{"formula": "Cu2GaNi5", "sg": "I4/mmm, #139", "xc": "DFT (r2SCAN)", "small-sphere absorption in water over the 400–700 nm range [μm²/μm³]": 18, "small-sphere absorption in water over the 700–1350 nm range [μm²/μm³]": 3.4}
{"formula": "Ca2RhGa3", "sg": "R-3m", "xc": "DFT (r2SCAN)", "small-sphere absorption in water over the 400–700 nm range [μm²/μm³]": 23, "small-sphere absorption in water over the 700–1350 nm range [μm²/μm³]": 5.1}
{"formula": "Ga2Pd6Pt", "sg": "Fmmm, #69", "xc": "DFT (r2SCAN)", "small-sphere absorption in water over the 400–700 nm range [μm²/μm³]": 20, "small-sphere absorption in water over the 700–1350 nm range [μm²/μm³]": 4.3}
{"formula": "C2ReSm2", "sg": "Pnma, #62", "xc": "DFT (r2SCAN)", "small-sphere absorption in water over the 400–700 nm range [μm²/μm³]": 17, "small-sphere absorption in water over the 700–1350 nm range [μm²/μm³]": 6.4}
{"formula": "Ba2GaPPt6", "sg": "R-3m, #166", "xc": "DFT (r2SCAN)", "small-sphere absorption in water over the 400–700 nm range [μm²/μm³]": 15, "small-sphere absorption in water over the 700–1350 nm range [μm²/μm³]": 5.6}
{"formula": "AgBaPdSr", "sg": "F-43m, #216", "xc": "DFT (r2SCAN)", "small-sphere absorption in water over the 400–700 nm range [μm²/μm³]": 21, "small-sphere absorption in water over the 700–1350 nm range [μm²/μm³]": 10}
{"formula": "As2AuBaPt", "sg": "P4/nmm, #129", "xc": "DFT (r2SCAN)", "small-sphere absorption in water over the 400–700 nm range [μm²/μm³]": 20, "small-sphere absorption in water over the 700–1350 nm range [μm²/μm³]": 7.6}
{"formula": "GaRu2Y6", "sg": "Immm, #71", "xc": "DFT (r2SCAN)", "small-sphere absorption in water over the 400–700 nm range [μm²/μm³]": 15, "small-sphere absorption in water over the 700–1350 nm range [μm²/μm³]": 4.6}
{"formula": "Ca2Pd6Te", "sg": "C2/m, #12", "xc": "DFT (r2SCAN)", "small-sphere absorption in water over the 400–700 nm range [μm²/μm³]": 21, "small-sphere absorption in water over the 700–1350 nm range [μm²/μm³]": 6.7}
{"formula": "Ag5Mg3Sn", "sg": "P6_3/mcm, #193", "xc": "DFT (r2SCAN)", "small-sphere absorption in water over the 400–700 nm range [μm²/μm³]": 11, "small-sphere absorption in water over the 700–1350 nm range [μm²/μm³]": 2.7}
{"formula": "Sc6Cu5Ga", "sg": "Cmmm", "xc": "DFT (r2SCAN)", "small-sphere absorption in water over the 400–700 nm range [μm²/μm³]": 22, "small-sphere absorption in water over the 700–1350 nm range [μm²/μm³]": 10}
{"formula": "Cd3La4Li", "sg": "I4/mmm, #139", "xc": "DFT (r2SCAN)", "small-sphere absorption in water over the 400–700 nm range [μm²/μm³]": 24, "small-sphere absorption in water over the 700–1350 nm range [μm²/μm³]": 5.8}
{"formula": "Zn28In", "sg": "I-43m", "xc": "DFT (r2SCAN)", "small-sphere absorption in water over the 400–700 nm range [μm²/μm³]": 3.8, "small-sphere absorption in water over the 700–1350 nm range [μm²/μm³]": 1.2}
{"formula": "Mg5In2Sn2", "sg": "C2/m", "xc": "DFT (r2SCAN)", "small-sphere absorption in water over the 400–700 nm range [μm²/μm³]": 8.6, "small-sphere absorption in water over the 700–1350 nm range [μm²/μm³]": 3.2}
{"formula": "Hf4Cu2S", "sg": "C2/m", "xc": "DFT (r2SCAN)", "small-sphere absorption in water over the 400–700 nm range [μm²/μm³]": 18, "small-sphere absorption in water over the 700–1350 nm range [μm²/μm³]": 5.9}
{"formula": "YRuSi", "sg": "Pnma", "xc": "DFT (r2SCAN)", "small-sphere absorption in water over the 400–700 nm range [μm²/μm³]": 14, "small-sphere absorption in water over the 700–1350 nm range [μm²/μm³]": 5.7}